Simulation summary

| crystal | symmetry | method | result |
|---|---|---|---|
| Cu2MgO4 | P-1 | LDA | volume of the conventional unit cell (14 atoms) 150.1 Å³ |
| AlGaRu3W | I4/mmm, no. 139 | r²SCAN | volume of the conventional unit cell (Z = 4) 332.8 Å³ |
| Co2FeNi | R-3m, no. 166 | PET-OMat-S (machine-learned potential) | volume of the conventional unit cell (hexagonal axes, Z = 3) 132.3 Å³ |
| C8H14Cl4CuN4S2 | P-1 | r2SCAN+rVV10 | volume of the conventional unit cell (Z = 2) 792.7 Å³ |